Calculated properties

Crystal; Symmetry; Functional; Result
Co2O(PO4); C2/c; DFT-HSE06; "cell volume 345.9 Å³; number of atoms in the cell 32"
ordered Sn0.2Si0.8; Imm2; GFN1-xTB (tight binding); "unit-cell volume (20 atoms) 473.4 Å³; volume per atom 23.67 Å³"